When ThVN3 in R3m is calculated with r2SCAN, the calculated VBM–CBM gap is 1.0 eV. When MgPd2Pt5 in I4/mmm is calculated with r2SCAN, the principal EFG component V_zz at the Mg site is -0.19 ×10²¹ V/m², the (V_xx − V_yy)/V_zz at the Mg site is 0.00, the absolute value of eQV_zz/h at the magnesium nucleus is 0.926 MHz, the maximum magnesium nuclear quadrupole resonance (NQR) frequency is 0.278 MHz and the (V_xx − V_yy)/V_zz at the Pd site is 0.00. When a nickel-for-platinum substitution (Ni_Pt) in Y2PtSi3 in P6/mmm (1 in every 4 substituted) is calculated with HSE06, the electronic density of states near the Fermi level (within about 0.4 eV) is 0.284 states/eV per atom. We ran r2SCAN+U on NiTeF6 in R-3 and found that its electron effective mass in the ab plane is 5.2 mₑ and its electron effective mass m_e* along the c direction is 4.4 mₑ. When Ba2Cu2Cd2Te5 in P1 (ordered P1 structure with 56% unlike-atom pairs) is calculated with HISS, the calculated VBM–CBM gap is 1.6 eV. We ran r2SCAN on MoB2 in P6_3/mmc and found that its reflectance at 450 nm is 45 %, its reflectance at 550 nm is 44 %, its reflectance at 633 nm is 51 % and its reflectance at 650 nm is 52 %. When RbPd(SO4)2 in P-1 is calculated with r2SCAN, the local magnetic moment on Pd is 0.37 Bohr magnetons. We ran HSE06+SOC on holes in Sn5TeSe4 in C2/m and found that its 900 K Seebeck coefficient when doped to 1e+18 carriers per cubic centimeter is 6 uV/K, its 900 K Seebeck coefficient when doped to 1e+19 carriers per cubic centimeter is 46 uV/K, its 900 K Seebeck coefficient when doped to 1e+20 carriers per cubic centimeter is 157 uV/K and its 900 K Seebeck coefficient when doped to 1e+21 carriers per cubic centimeter is 86 uV/K. When Sr3PbTe4 in Pm-3m is calculated with an optimally tuned hybrid (PBE-based, with a spin-orbit correction), the calculated lowest direct band gap minus fundamental band gap from the optimally tuned hybrid is 0.00 eV. We ran r2SCAN on YAlN2 in P3m1 and found that its CBM effective mass is 0.26 mₑ. When melt-quenched amorphous Cu51Si26Nb23 is calculated with r2SCAN (remark: a learned potential made the glass), the density is 7.477 g/cm^3, the mean coordination number ⟨r⟩ is 11.97, the average distance between bonded atoms is 2.666 angstrom and the formation energy E_f is -0.136 eV/atom. We ran r2SCAN+SOC on electrons in CsNaSe in P4/nmm and found that its 300 K Seebeck coefficient when doped to 1e+18 carriers per cubic centimeter is -328 uV/K, its 300 K Seebeck coefficient when doped to 1e+19 carriers per cubic centimeter is -148 uV/K and its 300 K Seebeck coefficient when doped to 1e+20 carriers per cubic centimeter is -65 uV/K. When Sr2NiIr3Ga4 in P-4m2 is calculated with r2SCAN, the bulk modulus B_0 is 115 GPa. When La3Ir2Ga4 in C2/m is calculated with r2SCAN, the CIELAB lightness is 75, the CIELAB a* (+ red, − green) is 6, the CIELAB b* is 4 and the chroma (C*_ab) is 7. We ran r2SCAN on CuAu6Zn in P4/mmm and found that its cell volume per atom is 16 Å3/atom. We ran r2SCAN on Ba3ScSb2O9 in P-3m1 and found that its antimony 5p occupation number per atom is 1.1, its band center ε_5p − E_F of occupied Sb states is -7.15 eV, its oxygen 2p occupation number per atom is 5.1 and its band center ε_2p − E_F of occupied O states is -4.80 eV. When Hg2Zn2Se3Te in Cm ((001) biaxial strain, ε = -2.4%) is calculated with Stillinger-Weber (force field), the energy difference ΔE with respect to the unstrained lattice is 8.736 meV per atom and the mean in-plane stress (negative in compression) is -2.224 GPa. When the (301) surface of Li4Ag4In in I4/mmm is calculated with r2SCAN, the work function is 3.8 eV. When the amorphous SiO2/Nb3Fe interface is calculated with r2SCAN (remark: a learned potential made the glass), the metal gate effective work function is 3.96 eV, the work function of the metal surface exposed by separating the interface is 3.75 eV and the unrelaxed W_ad is 2.10 J m-2. When In3Te2Se2 in C2/m (wavelength: 633, thickness: 10) is calculated with r2SCAN+rVV10, from the optical spectrum, the free-carrier plasma frequency ω_p is 3.47 eV. We ran r2SCAN+rVV10 on Tl3PaPu2Te6 in C2/m and found that its magnetic moment per atom is 0.0 μB per atom. We ran PBEsol on Ti4SnTe8 in F-43m and found that its enthalpy of formation is -0.6 eV/atom. When SrIn(BO3)2 in R-3 is calculated with r2SCAN, the shear modulus is 38.2 GPa, the E is 102 GPa, the Poisson's ratio ν is 0.33, the density is 4.24 g/cm^3, the bulk modulus (K) is 95.5 GPa and the Ranganathan–Ostoja-Starzewski anisotropy index is 1.6. We ran r2SCAN on Sc2HfZn3 in P4/mmm and found that its magnetic moment per atom is 0.1 μB per atom. When UNCl in P4/nmm (at 300 K) is calculated with r2SCAN, the κ_L along a in a single 100 nm grain is 6.7 W m⁻¹ K⁻¹, the b-axis κ_ph within one 100 nm crystallite is 6.7 W m⁻¹ K⁻¹ and the κ_L ∥ c (within one 100 nm grain) is 0.60 W m⁻¹ K⁻¹. When Sr3Ca2Ag in P-1 is calculated with r2SCAN, the hull distance is 51 meV per atom, the E_coh is 2.13 eV/atom and the density is 2.87 g/cm^3. We ran r2SCAN on LaY5Ag6 in Cmmm and found that its reflection dip wavelength λ_dip is 510 nm and its reflectivity at the dip is 35 %. When sperrylite (PtAs2) (structure relaxed at the r²SCAN level) is calculated with HISS, the calculated minimum direct energy gap is 1.68 eV. We ran PBEsol on Ca2MgH6 in P-3m1 and found that its frequency of the lowest Γ-point optical mode (negative values denote imaginary frequencies) is -520.9 cm⁻¹, its ⟨ε_∞⟩ is 5.573, its n_avg (long-wavelength limit, mean over directions) is 2.361 and its optical anisotropy Δn (n_e − n_o) is 0.044. We ran r2SCAN+rVV10 on La4C2Cl5 in Immm and found that its shortest C–C bond length is 1.42 angstrom, its shortest La–C distance is 2.30 angstrom and its shortest La–Cl distance is 2.95 angstrom. When Sm2SeCl4 in C2/c is calculated with r2SCAN+rVV10 shifted to the HSE06 gap, the n(0) is 2.12, the electronic dielectric constant is 4.48, the refractive index at a wavelength of 589 nm is 2.19, the long-wavelength Δn is 0.082, the birefringence (λ = 589 nm) is 0.099 and the Abbe no. is 21. When holes in Sr2MgBiSb in Cmc2_1 is calculated with r2SCAN+SOC (remark: The undoped crystal's own electrons and holes change the coefficient by 10 μV/K or more up to 10¹⁸ per cm³ at 900 K, and the second set's often at heavier doping and lower temperature too. Those values hang on the gap, and on giving electrons and holes the same relaxation time. r2SCAN usually makes a gap too narrow. HSE06 gives these bands a gap of 0.88 eV), the highest power factor normalised by the relaxation time at room temperature is 5.9 ×10¹⁰ W/(m K² s), the highest power factor normalised by the relaxation time at 600 K is 14 ×10¹⁰ W/(m K² s) and the highest power factor normalised by the relaxation time at 900 K is 21 ×10¹⁰ W/(m K² s).